First-principles data

| formula | symmetry | system | functional | remark | result |
|---|---|---|---|---|---|
| rhombohedral Cu3InCr8S16 | R3m, no. 160 | - | r²SCAN | - | mean atomic volume 17.7 Å³/atom |
| PrRh2Ge2 | I4/mmm | (105) surface | r²SCAN | - | surface energy γ 1.33 J/m^2 |
| monoclinic Tl2BaPb2Te4 | C2/m, no. 12 | - | HLE17 | - | directional harmonic mean hole mass ⟨1/mh*⟩⁻¹ 0.567 m_e |
| orthorhombic Ba4Pd3Au | Pmm2, no. 25 | - | r²SCAN | - | average QTAIM charge of Ba 1.17 e; average QTAIM charge of Pd -1.18 e; average QTAIM charge of Au -1.15 e |
| crystalline Mo3TiC4 electrode on a-Al2O3, interfacial oxygen 4.5 nm⁻² | - | - | r²SCAN | a learned potential made the glass | workfunction of the detached gate metal 5.099 eV |
| KLa2Te3 | P-3m1 | - | r²SCAN | - | rigidity modulus 19 GPa; E 48 GPa |
| Ba4PdO6 | R-3c | - | r²SCAN + spin-orbit coupling | - | valence-band spin-splitting energy 0.00 meV; coefficient α of the SOC-induced valence-band spin splitting 0.00 eV Å; conduction-band spin splitting 0.00 meV; spin-splitting coefficient αCB 0.00 eV Å |
| tetragonal MgBeSe2 | I-42d, no. 122 | Se self-interstitial, optimal growth conditions for forming the defect | r²SCAN with HSE06 band edges | further charges may be stable | E_form at the VBM (q = +2) 1.08 eV; E_form at the VBM (q = 0) 1.98 eV; E_form at the VBM (q = -1) 5.19 eV; E_form at the VBM (q = -2) 8.70 eV |
| tetragonal ordered Zn0.5Cd0.5SiAs2 | I-4, no. 82 | - | PBEsol | - | directional harmonic mean hole mass ⟨1/mh*⟩⁻¹ 0.152 m_e; Hill-averaged shear modulus GH 37.51 GPa; Hill Young's modulus EH 95.67 GPa; elastic stiffness coefficient c11 107.1 GPa; elastic stiffness coefficient c12 51.78 GPa |
| PtPd3Ni4 | I4/mmm | -1.5% biaxial strain in the (001) plane | PBEsol+DMFT | - | theoretical band gap Eg 0.00 eV |
| hexagonal Sc6AsTe2 | P-62m, no. 189 | non-spin-polarized | r²SCAN | - | rigidity modulus 54.2 GPa; E 133 GPa |
| orthorhombic Li2NpSe3 | Cmmm, no. 65 | - | r²SCAN | - | formation enthalpy -1.55 eV atom⁻¹ |